Computed values

* Y2Fe5Co12 (R-3m): r²SCAN cell volume V (hexagonal axes) 737.6 Å³, number of formula units Z 3
* Pb3Cd2Te5 (R-3m): r²SCAN unit cell volume (hexagonal axes, Z = 3) 961.7 Å³
* niobium(IV) selenide (P63/mmc): rev-vdW-DF2 cell volume V (12 atoms) 256.9 Å³
* KTiTe2 (R3m): LDA (remark: doubtful) cell volume (hexagonal axes) 323.4 Å³, number of formula units Z 3